formula; space group; system; method; remark; result; expt.
trigonal CdHg₅Se₆; P31m; -; vdW-DF2; -; E_f -0.31 eV atom⁻¹; -
trigonal RbPt₂S₃; P3̄m1; -; HSE06; -; calculated energy gap 2.25 eV; -
monoclinic SnGe₃S₈; C2/m; -; rVV10; -; lowest optical phonon frequency at Γ (imaginary shown as negative) 30.57 cm⁻¹; -
tetragonal dizirconium silicide; I4/mcm; Pd_Si, 1/8 substitution; r²SCAN; -; DOS within ~0.4 eV of EF 0.660 states/eV per atom; -
tetragonal Pd₄PtSb₂; P4/mmm; -; r²SCAN; -; "minimum Pd–Sb interatomic distance 2.66 Å; minimum Pt–Sb interatomic distance 2.85 Å"; -
LiZr3TaN6; Ia-3; -; r²SCAN; -; net magnetization 0.00 μ_B/atom; -
rhombohedral Sc₃ZnN; R3̄c; -; r²SCAN; -; "plasma frequency ωp 0.70 eV; rms Fermi velocity ⟨v_F²⟩^(1/2) 1.96 ×10⁵ m/s; product of resistivity and mean free path 208 ×10⁻¹⁶ Ω m²"; -
La2Pt4InSn; P-3m1; -; r²SCAN; -; "interband ε2 at 0.5 eV 81; interband ε2 at 0.75 eV 38; interband ε2 at 1 eV 28; interband ε2 at 1.25 eV 20; interband ε2 at 1.5 eV 14; interband ε2 at 2 eV 8.9"; -
V2AuGa; P4/mmm; -; r2SCAN + spin-orbit coupling; -; "magneto-crystalline anisotropy energy density K_MCA -1.60 MJ/m³; magnetic anisotropy energy (MAE) -0.30 meV per magnetic atom"; -
monoclinic TiV₂S₇; P2₁/m; -; r2SCAN+rVV10; -; E_f -1.08 eV atom⁻¹; -
Rb3Mn2Se4; C2/c; -; r2SCAN+rVV10; -; "Fermi-level DOS projected onto Mn 3d orbitals (per eV per Mn atom) 0.37; Fermi-level DOS projected onto Se 4p orbitals (per eV per Se atom) 0.46"; -
monoclinic Mg₈PtZn₂; C2/m; -; r²SCAN; -; "density of states at the Fermi level with spin-orbit coupling 0.29 per eV per atom; E_coh (SOC) 2.21 eV atom⁻¹"; -
CuBSeS; Cc; Si on B's site; HSE06; -; "E(+/-) - E_VBM 1.90 eV; E_CBM - E(+/-) 0.48 eV"; -
Mg2GeSiN4; Pmn21; -; r²SCAN; -; "κL along a at 300 K (BTE, r2SCAN) 74.98 W m⁻¹ K⁻¹; lattice contribution to the thermal conductivity along b at 300 K (Boltzmann transport, r2SCAN meta-GGA) 44.98 W m⁻¹ K⁻¹; lattice contribution to the c-axis thermal conductivity at 300 K from Boltzmann transport theory at the r2SCAN level 70.50 W m⁻¹ K⁻¹; r2SCAN BTE mean free path Λ50 at 50% thermal conductivity accumulation at 300 K 250.5 nm; isotope-pure κph at T = 300 K, averaged over directions (BTE, r2SCAN) 68.80 W m⁻¹ K⁻¹; four-phonon contribution to the total scattering rate of heat-carrying phonons at 300 K (BTE, r2SCAN) 1.7 %"; -
monoclinic KSb; P2₁/c; -; LAK; -; crystal density 3.37 g/cm^3; density 3.571 g/cm³ (LiAs type, single crystal, X-ray density, X-ray diffraction)
tetragonal MgPt₄Zn₈; I4/mmm; -; r²SCAN; -; "main component Vzz of the EFG tensor at Mg 0.64 ×10²¹ V/m²; (Vxx − Vyy)/Vzz at the Mg site 0.00; magnitude of CQ(Mg) 3.06 MHz; highest zero-field quadrupole resonance frequency of the Mg nuclei 0.917 MHz"; -
monoclinic RuAsSe; P2₁; (001) plane strained biaxially by +3%; B3LYP; -; calculated energy gap 2.04 eV; -
monoclinic BaCaC₄N₄S₄; C2; -; SCAN; -; calculated energy gap 3.96 eV; -
tetragonal MoIr; P4/mmm; -; SCAN; -; E_f -0.40 eV atom⁻¹; -
sulvanite copper niobium sulfide; P4̄3m; -; r2SCAN + spin-orbit coupling; -; undoped Seebeck coefficient at 900 K 55 μV/K; -
rhombohedral Li₄Sc₃PuSe₈; R3̄m; -; r²SCAN; -; net magnetization 0.31 μ_B/atom; -
monoclinic Ti₃O₃N₂; Cm; S_N, 2a site at x = 0.82, y = 0, z = 0.06, in equilibrium with the competing phases the host would decompose into; r2SCAN with HSE06 band edges; further charges may be stable; ΔEf(q = 0) with the Fermi energy at the VBM 2.15 eV; -
Gd2Co2Hg; Cmmm; -; r²SCAN; -; "real part of the dielectric function at 633 nm 0.59; imaginary dielectric function ε2(633 nm) 18"; -
orthorhombic Ca₆AgZn₅; Cmmm; -; r²SCAN; -; "plasma frequency ωp 5.08 eV; rms Fermi velocity ⟨v_F²⟩^(1/2) 6.24 ×10⁵ m/s; product of resistivity and mean free path 12.9 ×10⁻¹⁶ Ω m²; lowest Drude plasma frequency 4.69 eV; largest principal plasma frequency 5.62 eV; product of bulk resistivity and mean free path (ρ0λ) along the optimal axis 11.0 ×10⁻¹⁶ Ω m²"; -
orthorhombic Hf₃Mo₂Pd; Cmmm; -; r²SCAN; -; "Fermi-level DOS projected onto Hf 5d orbitals (per eV per Hf atom) 0.62; Fermi-level DOS projected onto Mo 4d orbitals (per eV per Mo atom) 1.61; Fermi-level DOS projected onto Pd 4d orbitals (per eV per Pd atom) 0.23"; -
tetragonal CoPd₂Pt₂(001) surface; I4/mmm; Pd-terminated, with Pt beneath; r²SCAN; -; workfunction 5.09 eV; -
film of CoSi₂(111) on Ga₂Te₅(101); -; -; r2SCAN+rVV10; this method failed a lab check: work of separation; work of separation per unit area 1.08 J/m²; -
Pn-3m SiC2N4(111) on P63/mmc GaS(0001); -; -; r2SCAN+rVV10; -; shortest film–substrate distance 2.32 Å; -
monoclinic Cu₆Zn₅Ge; P2/m; -; r²SCAN; -; product of resistivity and electron mean free path along the least favourable axis 11.1 ×10⁻¹⁶ Ω m²; -
rhombohedral Cs₂TlCl₃; R3̄c; -; r2SCAN+rVV10; -; "E above hull 70 meV per atom; E_coh 3.20 eV atom⁻¹; crystal density 4.24 g/cm^3; E_form (SOC) -1.866 eV atom⁻¹"; -
tetragonal Ca₃Cu₂Zn; P4/mmm; -; r²SCAN; -; "Fermi-level DOS projected onto Ca 3d orbitals (per eV per Ca atom) 0.82; Fermi-level DOS projected onto Cu 3d orbitals (per eV per Cu atom) 0.069; Fermi-level DOS projected onto Zn 3d orbitals (per eV per Zn atom) 0.007"; -
monoclinic C₁₀H₁₀N₈O₆S; C2/c; -; r2SCAN+rVV10; -; "E above hull 171 meV per atom; E_coh 4.93 eV atom⁻¹; crystal density 1.92 g/cm^3"; -